{"compound": "RaO", "space_group": "P63/mmc", "method": "r2SCAN+D4", "unit cell volume (4 atoms) [Å³]": 89.88}